Calculated properties

r²SCAN predicts that La2RuGaSb (space group P4/mmm) has a theoretical E_g of 0.00 eV.